Computed values

r2SCAN+rVV10 gives Sr2Sc2O5 in C2/m a unit cell volume (Z = 2) of 259.9 Å³.
PBE gives ScCrV2O6 in C2/c a unit cell volume of 465.6 Å³ and a number of formula units Z of 4.
MACE-MPA-0 (machine-learned potential) predicts that HfZr3Si4 in Pm has a unit cell volume of 279.2 Å³, a number of atoms in the cell of 16 and a volume per atom of 17.45 Å³.
r2SCAN gives PrRhIn in P-62m a conventional cell volume (Z = 3) of 204.6 Å³.
r2SCAN+U gives MnFe3V2(PO4)6 in P1 a unit-cell volume (Z = 1) of 427.0 Å³ and a volume per atom of 11.86 Å³.
r2SCAN+rVV10 gives Ni2Zr(CN2)N2 in P21/c a unit-cell volume (32 atoms) of 366.1 Å³.
PBEsol gives Ca2WSe5 in C2 a cell volume V of 458.5 Å³ and a number of atoms in the cell of 16.
r2SCAN gives ScMgIn in P63/mmc a unit cell volume of 132.4 Å³ and a number of formula units Z of 2.
LDA predicts that Na6SbBi in P-6m2 has a volume of the conventional unit cell (8 atoms) of 225.0 Å³.
PBEsol gives Zr2Si in P63/mmc a unit cell volume (Z = 2) of 110.5 Å³ and a volume per atom of 18.42 Å³.
r2SCAN+rVV10 gives zircon-type thorium germanate a volume of the conventional unit cell (Z = 4) of 343.0 Å³.
PET-OMat-S (machine-learned potential) gives Ba2SeTe in R-3m a unit-cell volume (hexagonal axes) of 489.8 Å³, a number of atoms in the cell of 12 and a volume per atom of 40.82 Å³.
r2SCAN+rVV10 gives (PCl4)(Cl3) in P-421m a cell volume of 464.8 Å³ and a number of atoms in the cell of 16.
MS2 predicts that rhombohedral bismuth in R-3m has a cell volume (hexagonal axes, 6 atoms) of 204.2 Å³.
PBEsol predicts that LiZrCoSi in F-43m has a cell volume V of 207.6 Å³ and a number of formula units Z of 4.
HSE06 gives MgCu2In in P4/mmm a volume of the unit cell of 64.79 Å³, a number of formula units Z of 1 and a volume per atom of 16.20 Å³.
r2SCAN gives Zr3Ni4Sb2As2 in I-42m a cell volume of 414.9 Å³ and a number of atoms in the cell of 22.
HSE06 predicts that Ag2HgGeTeSSe2 in P1 has a cell volume (Z = 1) of 217.4 Å³ and a volume per atom of 27.17 Å³.
PBEsol predicts that Mn3GaN in Pm-3m has a unit cell volume of 51.72 Å³ and a number of atoms in the cell of 5.
SOGGA11 gives CoCrH6 in R-3 a volume of the unit cell (hexagonal axes) of 144.9 Å³ and a number of atoms in the cell of 24.
PBEsol gives Cs3HF2 in Immm a volume of the unit cell of 329.9 Å³, a number of atoms in the cell of 12 and a volume per atom of 27.50 Å³.
r2SCAN gives AlB2-type HfB2 in P6/mmm a conventional cell volume (Z = 1) of 29.67 Å³.
PET-MAD-S 1.6 (machine-learned potential) predicts that ZnGeP2 (zinc germanium phosphide) in P-4m2 has a cell volume (4 atoms) of 79.90 Å³.
r2SCAN predicts that Ta4RhNi in I422 has a unit-cell volume of 194.6 Å³ and a number of atoms in the cell of 12.
HSE06 gives BeH2 (beryllium hydride) in P41212 a unit-cell volume (12 atoms) of 93.36 Å³.
LDA predicts that Ti3Cu2AgS8 in R-3m has a cell volume V (hexagonal axes) of 721.9 Å³ and a number of atoms in the cell of 42.
r2SCAN predicts that CoIrP in Pnma has a unit-cell volume of 155.4 Å³, a number of atoms in the cell of 12 and a volume per atom of 12.95 Å³.
r2SCAN gives TiCu3S4 in P-43m a conventional cell volume of 161.4 Å³ and a number of formula units Z of 1.
r2SCAN gives K2NiF4-type Sr2MnO4 a volume of the unit cell of 178.6 Å³ and a number of formula units Z of 2.
r2SCAN predicts that Y6C3SeS2 in C2/m has a unit cell volume of 466.6 Å³ and a number of atoms in the cell of 24.
PET-MAD-S 1.6 (machine-learned potential) predicts that Pt6Ga8Si in R-3 has a cell volume V (hexagonal axes, 45 atoms) of 731.3 Å³.
HSE06 gives MgCd3SeTe3 in Amm2 a unit cell volume (16 atoms) of 532.6 Å³.